Calculated properties

r²SCAN+rVV10 gives Cd substituting for Sn (site 1 of 2) in Ni8AgCu4Sn3 (space group Pmmm) (1 in 6) a density of states within about 0.4 eV of the Fermi level of 0.473 states/eV per atom.

BEEF-vdW predicts that IrIn$_{2}$ (space group Fddd) has a density of states within about 0.4 eV of the Fermi level of 0.528 states/eV per atom.

r²SCAN+SOC predicts that Zr$_{5}$Ga$_{2}$Sb (space group Fmmm) has a density of states within about 0.4 eV of the Fermi level of 1.056 states/eV per atom.

r2SCAN predicts that a C$_\text{i}^{0}$ center in MnAgZn (space group P4/nmm) (24-atom cell) has a density of states within about 0.4 eV of the Fermi level of 0.375 states/eV per atom, a spin polarisation near the Fermi level of -11.71 %, a net spin moment of the cell of 25.37 μB and a largest spin moment on one atom of 3.537 μB.

r2SCAN gives Hf3Zr2VN6 (space group P4mm) (remark: not the ground state) a density of states within about 0.4 eV of the Fermi level of 0.287 states/eV per atom, a spin polarisation near the Fermi level of 10.79 % and a largest spin moment on one atom of 1.976 μB.

rVV10 gives PtSnNb$_{2}$S$_{8}$ (space group Pm) a density of states within about 0.4 eV of the Fermi level of 0.357 states/eV per atom, a shear modulus (Hill average) of 26.21 GPa, a Young's modulus (Hill average) of 65.47 GPa and a Poisson's ratio (Hill average) of 0.249.

MS-PBEl predicts that SnTa$_{2}$TiO$_{8}$ (space group P2/m) (at 7.5 GPa) has a density of states within about 0.4 eV of the Fermi level of 0.265 states/eV per atom, a spin polarisation near the Fermi level of 43.85 % and a largest spin moment on one atom of 0.736 μB.

r2SCAN gives Ru$_{4}$NiPdAl$_{4}$ (space group Amm2) a density of states within about 0.4 eV of the Fermi level of 0.972 states/eV per atom and a highest zone-centre vibration of the computed cell of 368.4 cm⁻¹.

AM05 gives Hg$_{5}$Al$_{2}$ (space group C2/c) a density of states within about 0.4 eV of the Fermi level of 0.339 states/eV per atom.

HSE06 gives a Nb$_\text{Zr}^{0}$ center in ZrNb$_{5}$N$_{6}$ (space group R32) (48-atom cell) a density of states within about 0.4 eV of the Fermi level of 0.224 states/eV per atom.

rev-vdW-DF2 gives ordered Hf$_{0.5}$Ti$_{0.5}$N (space group R$\bar{3}$m) a density of states within about 0.4 eV of the Fermi level of 0.392 states/eV per atom.

LDA gives Ba4LaSn3O12 (space group Im-3m) a density of states within about 0.4 eV of the Fermi level of 0.581 states/eV per atom.